Computed values

strontium calcium iridium oxide (Sr3CaIrO6) (R-3c) by r²SCAN → rms displacement along one axis at 0 K (Sr) 0.039 Å, rms displacement along one axis at 0 K (Ca) 0.044 Å, rms displacement along one axis at 0 K (Ir) 0.026 Å, rms displacement along one axis at 0 K (O) 0.057 Å
aluminum titanium oxide (Al2TiO5) (Cmc21) by r²SCAN (remark: signs depend on the cell's orientation) → piezoelectric stress coefficient (e15) -0.01 C/m², piezoelectric stress coefficient (e24) 0.26 C/m², piezoelectric stress coefficient (e31) 0.26 C/m², piezoelectric stress coefficient (e32) -0.82 C/m², piezoelectric stress coefficient (e33) -0.09 C/m²